First-principles data

Calculations on ordered Rb0.5K0.5TlBrCl (P2/m) with r²SCAN+SOC yield an E_mix (ref. RbKTl2Cl4 and RbKTl2Br4, both P2/m) of 11.19 meV atom⁻¹.